Simulation summary

Task: estimate the EAM (force field) result for Ni3Pd (P-3m1, #164).
Answer: unit cell volume 194.5 Å³, number of formula units Z 4 and volume per atom 12.15 Å³

Q: What does r2SCAN+rVV10 give for YCuO3 (P6_3/mmc, #194)?
A: The conventional cell volume (Z = 2) is 121.1 Å³.

Task: estimate the OFR2 result for Fe13Ge3 (Pm-3m).
Answer: unit cell volume (Z = 1) 182.1 Å³ and volume per atom 11.38 Å³

Task: estimate the SevenNet-l3i5 (machine-learned potential) result for YScAlN3 (P2_1, #4).
Answer: unit cell volume (12 atoms) 167.9 Å³ and volume per atom 13.99 Å³

Q: What does PET-OMat-S (machine-learned potential) give for HfNb2Au (P4/mmm, #123)?
A: The volume of the unit cell (4 atoms) is 76.20 Å³.

Task: estimate the PBEsol result for GaAl4N2P3 (I-4m2, #119).
Answer: volume of the unit cell 313.7 Å³, number of formula units Z 2 and volume per atom 15.68 Å³

Q: What does LAK give for Ga3AlB2N6 (Cm)?
A: The volume of the conventional unit cell (24 atoms) is 229.4 Å³ and the volume per atom is 9.559 Å³.

Q: What does r2SCAN+rVV10 give for Sc2Se2Te (R3m)?
A: The conventional cell volume (hexagonal axes, Z = 3) is 386.7 Å³.

Task: estimate the HSE06 result for SrAgIn2Sn (I4mm, #107).
Answer: volume of the unit cell (10 atoms) 272.9 Å³ and volume per atom 27.29 Å³

Task: estimate the r2SCAN+rVV10 result for BaP2 (C2/m, #12).
Answer: conventional cell volume 382.2 Å³, number of atoms in the cell 12 and volume per atom 31.85 Å³

Task: estimate the r²SCAN result for BNbO4 (F-43m, #216).
Answer: conventional cell volume 439.0 Å³ and number of formula units Z 4

Q: What does PBEsol give for PaIrGa2 (Cmcm)?
A: The unit cell volume is 283.4 Å³ and the number of atoms in the cell is 16.